Calculated properties

K2 Sn1 Sr1 Te4 [I-42m, no. 121] / r²SCAN+rVV10 / conventional cell volume (16 atoms) 572.5 Å³
Cu4 Ga1 Mg1 Zn2 [P4/mmm, no. 123] / MACE-MPA-0 (machine-learned potential) / conventional cell volume (8 atoms) 109.2 Å³
Hf1 N5 Ti4 [R-3m, no. 166] / GFN1-xTB (tight binding) / conventional cell volume (hexagonal axes) 280.7 Å³ / number of formula units Z 3
Co2 Ni1 Ru1 Si8 [C2/m, no. 12] / r2SCAN / conventional cell volume 315.9 Å³ / number of formula units Z 2
Hg1 Mg1 S2 [P-4m2, no. 115] / PBE+D3(BJ) / conventional cell volume (4 atoms) 97.41 Å³
Sb1 Si3 Zr2 [Cmcm, no. 63] / r2SCAN / conventional cell volume (Z = 4) 444.2 Å³ / volume per atom 18.51 Å³
Si1 Sn1 [P3m1, no. 156] / r2SCAN / conventional cell volume 543.6 Å³ / number of formula units Z 10
rock-salt ScSe [Fm-3m] / optB88-vdW / conventional cell volume 163.8 Å³ / number of atoms in the cell 8